compound, symmetry, functional, result
Al6ZnCa, P4/mmm, r²SCAN, cell volume V (8 atoms) 157.7 Å³; volume per atom 19.71 Å³
Ho6As5Br, C2/m, r²SCAN, volume of the conventional unit cell 579.1 Å³; number of atoms in the cell 24
NiTi3, Pm-3n, EAM (force field), cell volume 129.3 Å³; number of formula units Z 2
TaSiBi, P4/nmm, optB88-vdW, volume of the conventional unit cell (Z = 2) 123.2 Å³; volume per atom 20.53 Å³
PbSnIn2, I-42d, MACE-MPA-0 (machine-learned potential), cell volume V 471.3 Å³; number of atoms in the cell 16
FeIrCe2Si2, P-4m2, GGA-PBEsol, volume of the conventional unit cell 110.7 Å³; number of formula units Z 1
Rb2NaAgTiSe4, C222, optB88-vdW, unit-cell volume 564.0 Å³; number of formula units Z 2; volume per atom 31.33 Å³
ReAg8P7N16, P-4, r2SCANh, volume of the unit cell 364.2 Å³; number of formula units Z 1
Hg3ZnMg4F8, R-3m, PET-MAD-S 1.6 (machine-learned potential), "unit-cell volume (hexagonal axes, 48 atoms) 824.3 Å³; volume per atom 17.17 Å³"
Ti3HfO8, C222, r²SCAN, conventional cell volume 289.2 Å³; number of formula units Z 2
AlScMg2Te5, P3m1, r2SCAN+rVV10, unit cell volume (9 atoms) 260.3 Å³
Ga3Pt2La2Ge3, C2, SevenNet-l3i5 (machine-learned potential), volume of the conventional unit cell 414.1 Å³; number of formula units Z 2; volume per atom 20.71 Å³
TiCaF6, Fm-3m, HSE, unit cell volume (Z = 4) 562.6 Å³
AlB7As8, Fmm2, r2SCAN+D3(BJ), unit-cell volume (Z = 4) 1234 Å³
CrTaC2, R-3m, GGA-PBE, conventional cell volume (hexagonal axes) 121.1 Å³; number of atoms in the cell 12
LaYO3, P6/mmm, GGA-PBEsol, cell volume V (Z = 2) 201.6 Å³